Crystal; Symmetry; Theory; Remark; Result
CuGaS2; Pmn21; DFT-PBE; -; "volume of the unit cell (8 atoms) 155.4 Å³; volume per atom 19.43 Å³"
Sc4GeTe2; I-42d; DFT (r2SCAN); -; "volume of the unit cell 622.4 Å³; number of atoms in the cell 28; volume per atom 22.23 Å³"
In₄NPAs₂; I4̄; hybrid DFT (HSE06); -; "volume of the unit cell 380.0 Å³; number of formula units Z 2"
Cs₂P₃; Fmmm; DFT (r2SCAN); -; "volume of the unit cell (Z = 8) 1454 Å³; volume per atom 36.34 Å³"
SiPtO₄; P2/m; MACE-MPA-0 (machine-learned potential); doubtful; "volume of the unit cell (6 atoms) 58.23 Å³; volume per atom 9.706 Å³"
Cs₂AgSbCl₆ (caesium silver antimony chloride); P4/mmm; DFT-PBEsol; -; "volume of the unit cell 301.4 Å³; number of atoms in the cell 10"
GaSF; R3m; rVV10; -; "volume of the unit cell (hexagonal axes) 174.8 Å³; number of formula units Z 3"
Mn₃NiSb₄; P6₃/mmc; DFT (r2SCAN); -; volume of the unit cell (16 atoms) 322.4 Å³
Zn₂Hg₂SeTe₃; P3m1; SG4; -; "volume of the unit cell 238.4 Å³; number of atoms in the cell 8; volume per atom 29.80 Å³"
Sr₆Si₂N; Fm3̄m; r²SCAN-L; -; "volume of the unit cell 1087 Å³; number of atoms in the cell 36"
Sc2Al5Rh; I4/mmm; PET-OMAD-S (machine-learned potential); -; "volume of the unit cell (Z = 2) 260.5 Å³; volume per atom 16.28 Å³"
TaW₅Nb₂C₆; Pm; DFT-PBE; -; "volume of the unit cell 164.7 Å³; number of formula units Z 1"